C14H11ClN2OS [P-1] was studied in r²SCAN+rVV10, where its first-neighbor distance r(C–Cl) equals 1.73 Å.